Calculated properties

1. Bi1 Sb2 Te4 (R$\bar{3}$m, #166): r²SCAN+rVV10 unit cell volume (hexagonal axes, 21 atoms) 688.8 Å³